{"compound": "gold(111) (Fm-3m)/silicon(111) (Fd-3m) stack", "method": "r2SCAN+rVV10", "shortest distance across [Å]": 2.38, "interface dipole [eV]": 0.278}
{"compound": "cadmium selenide (100) (F-43m)/gallium antimonide (100) (F-43m) stack, coincidence cell 2", "method": "r2SCAN+rVV10", "shortest distance across [Å]": 2.56, "interface dipole [eV]": 1.01}
{"compound": "chromium(110) (Im-3m)/AlInP2(100) (P-4m2) [zincblende (110)] stack", "method": "r2SCAN+rVV10", "shortest distance across [Å]": 2.38, "interface dipole [eV]": 0.77}
{"compound": "Cu2CdSiTe4(001) (I-42m)/AgLaOS(001) (P4/nmm) stack", "method": "r2SCAN+rVV10", "shortest distance across [Å]": 2.21}
{"compound": "copper germanium telluride (121) (Imm2)/iron diphosphide (001) (Pnnm) stack", "method": "r2SCAN+rVV10", "shortest distance across [Å]": 2.33, "interface dipole [eV]": -0.35}
{"compound": "tantalum diarsenide (100) (C2/m)/strontium nitride iodide (0001) (R-3m) stack", "method": "r2SCAN+rVV10", "shortest distance across [Å]": 3.05, "interface dipole [eV]": 0.97}
{"compound": "Nb3Si2(111) (P4/mbm)/aluminum niobate (20-1) (C2/m) stack", "method": "r2SCAN+rVV10", "shortest distance across [Å]": 2.09, "interface dipole [eV]": 1.45}
{"compound": "nickel antimonide (0001) (P6_3/mmc)/hafnium silicate (100) (I4_1/amd) stack", "method": "r2SCAN+rVV10", "shortest distance across [Å]": 1.86}
{"compound": "nickel diantimonide (010) (Pnnm)/praseodymium(III) oxide (110) (Ia-3) stack", "method": "r2SCAN+rVV10", "shortest distance across [Å]": 1.99, "interface dipole [eV]": 1.64}
{"compound": "hafnium diboride (0001) (P6/mmm)/HoAuSn(110) (F-43m) stack", "method": "r2SCAN+rVV10", "shortest distance across [Å]": 2.81, "interface dipole [eV]": 0.869}
{"compound": "molybdenum(100) (Im-3m)/zinc fluoride (100) (P4_2/mnm) stack", "method": "r2SCAN+rVV10", "shortest distance across [Å]": 2.11, "interface dipole [eV]": -1.65}
{"compound": "dimolybdenum carbide (010) (Pbcn)/lead telluride (111) (Fm-3m) stack", "method": "r2SCAN+rVV10", "shortest distance across [Å]": 2.52}
{"compound": "I4/mmm In(101) on Pmn21 AgCu2PS4(010)", "method": "r2SCAN+rVV10", "shortest distance across [Å]": 2.71, "interface dipole [eV]": -0.52}
{"compound": "zirconium carbide (100) (Fm-3m)/holmium nitride (100) (Fm-3m) stack, coincidence cell 2", "method": "r2SCAN+rVV10", "shortest distance across [Å]": 2.53, "interface dipole [eV]": 0.788}
{"compound": "magnesium fluoride (100) (P4_2/mnm)/SiC2N4(100) (Pn-3m) stack, coincidence cell 2", "method": "r2SCAN+rVV10", "shortest distance across [Å]": 1.63}
{"compound": "zinc aluminum telluride (100) (I-4)/gallium phosphide (100) (F-43m) stack", "method": "r2SCAN+rVV10", "shortest distance across [Å]": 2.26}
{"compound": "magnesium diboride (10-10) (P6/mmm)/strontium zirconate (001) (Pnma) stack", "method": "r2SCAN+rVV10", "shortest distance across [Å]": 1.39, "interface dipole [eV]": 0.984}
{"compound": "MgAg(100) (Pm-3m)/copper tantalum telluride (100) (P-43m) stack", "method": "r2SCAN+rVV10", "shortest distance across [Å]": 2.66, "interface dipole [eV]": 0.59}
{"compound": "tantalum hemicarbide (0001) (P-3m1)/indium monoselenide (0001) (R3m) stack, coincidence cell 2", "method": "r2SCAN+rVV10", "shortest distance across [Å]": 2.50, "interface dipole [eV]": -0.253}
{"compound": "silver(111) (Fm-3m)/cesium hexachlorostannate (111) (Fm-3m) stack", "method": "r2SCAN+rVV10", "shortest distance across [Å]": 3.00, "interface dipole [eV]": 0.546}
{"compound": "Gd2BiO2(001) (I4/mmm)/ruthenium monosilicide (110) (P2_13) stack", "method": "r2SCAN+rVV10", "shortest distance across [Å]": 2.84, "interface dipole [eV]": -1.35}
{"compound": "NdZn(110) (Pm-3m)/gadolinium oxide (110) (Ia-3) stack", "method": "r2SCAN+rVV10", "shortest distance across [Å]": 2.33, "interface dipole [eV]": 1.94}
{"compound": "PtSb(10-10) (P6_3/mmc)/silicon diselenide (010) (Ibam) stack", "method": "r2SCAN+rVV10", "shortest distance across [Å]": 3.56, "interface dipole [eV]": 0.15}
{"compound": "Ni3Sn4(100) (C2/m)/cadmium diphosphide (100) (Pna2_1) stack", "method": "r2SCAN+rVV10", "shortest distance across [Å]": 2.11}